Calculated properties

Calculations on Ga2S3 (space group R-3c) with G0W0@r²SCAN yield a least direct gap by G0W0 from r2SCAN of 1.82 eV and an excess of the least direct gap over the band gap by G0W0 from r2SCAN of 0.21 eV. In the lab, Ga2S3 (Cc) shows a band gap of 2.8 eV.
With G0W0@r²SCAN, we obtain for zinc-blende GeSi (space group F-43m) (start: r²SCAN) a least direct gap by G0W0 from r2SCAN of 2.70 eV and an excess of the least direct gap over the band gap by G0W0 from r2SCAN of 1.45 eV.
With G0W0@r²SCAN, we obtain for Hg2Cd2ZnTe5 (space group C2) (start: r²SCAN) a least direct gap by G0W0 from r2SCAN of 1.08 eV and an excess of the least direct gap over the band gap by G0W0 from r2SCAN of 0.00 eV.